| Crystal | Space group | System | Method | Remark | Result |
|---|---|---|---|---|---|
| Cu5Au5Al2 | C2/m, no. 12 | - | DFT (r2SCAN) | - | average interband contribution to Im(ε) in the 800–2500 nm range 35 |
| CaZnP | C2/m, no. 12 | - | DFT (r2SCAN) | - | minimum interatomic distance 2.474 Å |
| FeAl2 | Fmmm | - | hybrid DFT (HSE06) | - | calculated electronic band gap 0.00 eV |
| Ba3Mg2Ag7 | R-3m, no. 166 | - | DFT (r2SCAN) | - | Ba 5p orbital occupancy per atom 6.0; centre of gravity of the occupied Ba 5p states with respect to the Fermi energy -14.29 eV; Ag 4d orbital occupancy per atom 9.9; centre of gravity of the occupied Ag 4d states with respect to the Fermi energy -4.91 eV |
| TaNiVS4 | Imma, no. 74 | - | r²SCAN+SOC | - | net spin magnetization 0.16 T |
| Ag8Sn | I4/mmm, no. 139 | (0 0 1) surface plane, 6.1 Å thick film | hybrid DFT (HSE06) | doubtful | mean density of states in a window of roughly ±0.2 eV centred on EF 0.225 states/eV per atom |
| NaTlCdTe2 | C2/m | - | PET-OMAD-S (machine-learned potential) | - | formation energy -0.49 eV per atom |
| Ir2MoGa | P4/mmm, no. 123 | - | DFT (r2SCAN) | - | shear elastic modulus 139 GPa; elastic modulus (E) 358 GPa; negative ratio of transverse to axial strain 0.29; crystallographic density Dx 16 g/cm3; modulus of hydrostatic compression 286 GPa; universal anisotropy index A^U 0.41 |
| V5CrAl2 | I4/mmm, no. 139 | - | DFT (r2SCAN) | - | unscreened plasma energy of the conduction electrons 2.65 eV; minimum Drude plasma frequency over polarization directions 1.56 eV; lowest bulk plasmon energy 18.24 eV; solar absorptance at zero transmittance 39 %; luminous transmittance of a 10 nm thick film 14 %; spectral width of the hyperbolic regime 0.00 eV |
| Ba3(BO3)2 (barium orthoborate) | R-3c, no. 167 | electron transport | r²SCAN+SOC | - | thermopower S with 1e+18 carriers/cm³ at room temperature -416 uV/K; thermopower S with 1e+19 carriers/cm³ at room temperature -230 uV/K; thermopower S with 1e+20 carriers/cm³ at room temperature -130 uV/K; thermopower S with 1e+21 carriers/cm³ at room temperature -96 uV/K |
| HgSbAs | R3m, no. 160 | - | r²SCAN+rVV10 | - | real relative permittivity (n² − k²) at 633 nm 22; imaginary relative permittivity (2nk) at 633 nm 13 |
| a-La2Hf2O7 | - | Pb incorporated on the Hf site (Pb_Hf) | hybrid DFT (HSE06) | this method failed its lab check; a learned potential made the glass | std. dev. of the 0/-1 charge transition level (above VBM, over sites) 0.39 eV; std. dev. of the -1/-2 charge transition level (above VBM, over sites) 0.45 eV; std. dev. of the 0/-2 charge transition level (above VBM, over sites) 0.26 eV |
| NbPtCu4 | F-43m, no. 216 | - | MACE-MPA-0 (machine-learned potential) | - | B0 201 GPa |
| TaBe3 | R-3m, no. 166 | - | DFT (r2SCAN) | - | average formation energy E_f for a vacancy set 2.01 eV |
| Li2EuSiO4 | P3121 | at 600 K | DFT (r2SCAN) | - | phonon thermal conductivity (κph) 1.9 W/(m K); lattice contribution to thermal conductivity in the isotopically pure limit 1.9 W/(m K); κL at 100 nm grain size 1.7 W/(m K); lattice component of thermal diffusivity 0.57 mm²/s; constant-volume volumetric heat capacity ρc_v 3.32 MJ/(m³ K); Cv-weighted anharmonic phonon linewidth as % of frequency 4.7 |
| La2YScO6 | P1, no. 1 | - | SG4 | - | electron effective mass 0.67 m0 |